First-principles data

compound, space group, system, functional, remark, result
Mg3In12Sn, P4/mmm, -, DFT (r2SCAN), -, bulk modulus 45 GPa
LaSrAsTe, R3m, -, r2SCAN+rVV10, -, bulk modulus 50 GPa
Ir5Mg2GeB2, P4/mbm, -, DFT (r2SCAN), -, states at the Fermi level per eV per atom of its element (Ir 5d) 0.14; states at the Fermi level per eV per atom of its element (Ge 4s) 0.010; states at the Fermi level per eV per atom of its element (Ge 4p) 0.070; states at the Fermi level per eV per atom of its element (B 2p) 0.063
In4MgLa5, P4/mmm, -, DFT (r2SCAN), "metallic, and in good metals electrons carry most of the heat", bulk over shear modulus 2.20; longitudinal sound speed 3.44 km/s; transverse sound speed 1.83 km/s; mean sound speed 2.05 km/s; Debye temperature 193 K; minimum lattice thermal conductivity 0.40 W/(m K)
Rh4SrSb2, P42/mnm, -, DFT (r2SCAN), -, energy of formation -0.55 eV/atom
Al3PtNb2, Cmmm, (001)-plane biaxial strain: +1%, PET-OMAD-S (machine-learned potential), without LO-TO splitting, top optical phonon 344 cm-1
Mn2Na2As2O, I4/mmm, -, DFT (r2SCAN), -, energy of formation -0.93 eV/atom
tetragonal zircon BiVO4, I41/amd, Si on V's site, r2SCAN with HSE06 band edges, further charges may be stable, emission width at 300 K (electron capture at charge 0) 0.73 eV
YFeCo, Imma, -, DFT (r2SCAN), -, field gradient Vzz (Y) -2.04 ×10²¹ V/m²; field gradient's asymmetry (Y) 0.64; field gradient Vzz (Fe) -3.52 ×10²¹ V/m²; field gradient's asymmetry (Fe) 0.33; field gradient Vzz (Co) -3.74 ×10²¹ V/m²; field gradient's asymmetry (Co) 0.78
half-Heusler MnNiSb, F-43m, -, DFT (r2SCAN), -, states at the Fermi level per eV per atom of its element (Mn 3d) 0.22; states at the Fermi level per eV per atom of its element (Ni 3d) 0.24; states at the Fermi level per eV per atom of its element (Sb 5s) 0.029; states at the Fermi level per eV per atom of its element (Sb 5p) 0.28
ZrInCuSe3, Cmcm, -, DFT (r2SCAN), -, mean longitudinal polar phonon 19 meV
ScK3Sb2O6, P-3m1, -, DFT (r2SCAN), -, highest phonon frequency 804 cm-1; mean phonon frequency 272 cm-1; Debye temperature of the mean phonon frequency 522 K; widest phonon gap 210 cm-1; zero point energy 50.6 meV/atom; isochoric specific heat at 298 K 0.502 J/(g K)
RhAsP, P21/c, -, r2SCAN + SOC, "The undoped crystal's own electrons and holes change the coefficient by 10 μV/K or more up to 10¹⁸ per cm³ at 600 K and up to 10¹⁹ at 900 K, and the second set's often at heavier doping and lower temperature too. Those values hang on the gap, and on giving electrons and holes the same relaxation time. r2SCAN usually makes a gap too narrow. HSE06 gives these bands a gap of 0.87 eV", undoped conductivity over relaxation time (300 K) 4.9e-05 ×10¹⁸ per Ω m s; undoped conductivity over relaxation time (600 K) 0.055 ×10¹⁸ per Ω m s; undoped conductivity over relaxation time (900 K) 0.72 ×10¹⁸ per Ω m s
CsNaTcO4, I-4, -, hybrid DFT (HSE06), -, theoretical least direct gap 2.10 eV
TlTh2, I4/mcm, -, DFT (r2SCAN), -, density 11.84 g/cm³; energy above competing phases 3 meV/atom; cohesive energy 4.82 eV/atom; states at Fermi level 0.84 per eV per atom
ZnInGaO4, R3m, "N on O's site, site 3a at 0 0 0.1, in the growth that favours it most", r2SCAN with HSE06 band edges, -, formation energy with Fermi level at valence band top (charge +1) 1.55 eV; formation energy with Fermi level at valence band top (charge 0) 2.06 eV; formation energy with Fermi level at valence band top (charge -1) 4.45 eV
Au2MgBa, R-3m, -, DFT (PBEsol), -, lowest optical phonon at the zone centre (negative if imaginary) 68.71 cm⁻¹; resistivity from phonons at 300 K (in the basal plane) 13.47 μΩ cm; resistivity from phonons at 300 K (along c) 30.84 μΩ cm; electron-phonon coupling constant λ 0.350; electrons' mean free path at 300 K 9.816 nm
InPt3Mg2Y3, Amm2, -, DFT (r2SCAN), -, wavelength (dip in reflectance) 390 nm; reflectance (dip in reflectance) 39 %
BiIrP, P21/c, -, DFT (r2SCAN), -, energy above hull 9 meV/atom; cohesive energy 4.70 eV/atom; density 12.03 g/cm³; formation energy with spin-orbit coupling -0.392 eV/atom
Ga2Pt4Sr, P42/mnm, "neutral B_i, 28 atoms per supercell, pure elements as reference", hybrid DFT (HSE06), doubtful: it includes the strain energy of another functional's geometry, defect formation energy 0.74 eV
WB4, P63/mmc, -, DFT (r2SCAN), -, phonon-limited resistivity at 300 K 13.2 μΩ cm
Zn3NaKO4, Cm, (001)-plane biaxial strain: +2.25%, LDA (VWN), -, theoretical band gap 1.17 eV
YSc2Ir, Cmcm, -, DFT (r2SCAN), -, states at the Fermi level per eV per atom of its element (Y 4d) 1.28; states at the Fermi level per eV per atom of its element (Sc 3d) 1.14; states at the Fermi level per eV per atom of its element (Ir 5d) 0.20
Rh2Sr2Sb(11-2) surface, C2/c, -, DFT (r2SCAN), -, surface energy 0.86 J/m2